r²SCAN+U run on potassium cobalt tin oxide K2CoSnO4 (#82) finished: E above hull = 46 meV per atom, theoretical density = 4.04 g/cm3, energy of formation including the spin-orbit interaction = -1.671 eV atom⁻¹
r²SCAN+rVV10 with HSE06 band edges run on Fm-3m Li2S(110) on R3m BaTiO3(11-20), fit 2 finished: valence band offset E_v(Li2S) − E_v(BaTiO3) = 1.14 eV, conduction band offset E_c(Li2S) − E_c(BaTiO3) = 1.80 eV
evGW@r²SCAN run on Sn3GeO8 (#47) finished: calculated lowest direct bandgap = 3.406 eV
r²SCAN+U run on chrysoberyl-type Cr2BeO4 finished: density of states effective mass for electrons = 4.8 mₑ, effective density of states for electrons at T = 300 K = 2.7e+20 cm⁻³, gap to the next-higher conduction band in the same spin channel = 0.26 eV, hole effective mass = 12 mₑ, DOS effective mass m*_DOS (holes) = 21 mₑ, VB effective density of states at 300 K = 2.5e+21 cm⁻³